crystal; space group; system; method; remark; result; measured
In2PAs; Pm; +2.4% biaxial strain in the (001) plane; PET-MAD-S 1.6 (machine-learned potential); -; volume 27.9 Å3/atom; -
Mo3MnGa2C2; P3m1, No. 156; -; BEEF-vdW; -; "average DOS within approximately ±0.2 eV of the Fermi level 0.527 states/eV per atom; electron spin polarization in an energy window around EF -28.53 %; maximum atom-resolved spin moment 2.158 Bohr magnetons"; -
TiTaFe2Ir2Al2; P-4m2; -; r²SCAN; -; compression modulus 212 GPa; -
Nb2C; P-3m1, No. 164; temp. 600 K; r²SCAN; -; "median speed of the phonons responsible for heat conduction along the hardest heat-flow direction 2.0 km s⁻¹; median lifetime of heat-carrying phonons along the direction of lowest thermal conductivity 20 ps"; -
CuAlTiS4; Imma, No. 74; temp. 300 K; r²SCAN; -; "a-axis lattice thermal conductivity 5.5 W/m·K; κL along b 4.6 W/m·K; lattice thermal conductivity κl in the c direction 4.1 W/m·K"; -
Ho2Au2In; P4/mbm, No. 127; -; r²SCAN; -; "Drude plasma frequency in the a direction 3.1 eV; plasma energy along the c axis 5.6 eV"; -
MgV4O10; P-1, No. 2; (001) surface plane, terminated by half a plane of Mg, with O beneath; r2SCAN+U; -; theoretical surface bandgap Eg 0.64 eV; -
Pd3Pb2Te2; Pmmn, No. 59; -; r2SCAN+rVV10; -; "intraband plasma frequency for a-axis polarisation 3.35 eV; plasma frequency along the b axis 3.21 eV; plasma energy along the c direction 2.78 eV; highest Drude plasma frequency along any direction 3.35 eV"; -
AuGa2 contact on GaAs (100); -; -; r2SCAN with HSE06 band edges; "this method failed a lab check: a barrier's change between two contacts on one III–V crystal; this method failed a lab check: a barrier's change between two nitrides or other such compounds on Si or Ge"; "Ec − EF at the interface 0.851 eV; EF − Ev at the interface 0.374 eV"; -
BaMgSn3; I-4m2, No. 119; -; r²SCAN; -; "mean atoms-in-molecules (AIM) charge on Ba 1.29 e; mean atoms-in-molecules (AIM) charge on Mg 1.45 e; mean atoms-in-molecules (AIM) charge on Sn -0.91 e"; -
α'-Sr2SiO4; Pnma; -; r²SCAN; -; "convex hull distance ΔE_hull 6 meV atom⁻¹; E_coh 6.09 eV/atom; calculated density 4.56 g/cm^3"; density 4.506 g/cm³ (orthorhombic)
CaPd(CO3)2; R-3, No. 148; -; r²SCAN; -; effective hole mass parallel to the ab plane 4.2 mₑ; -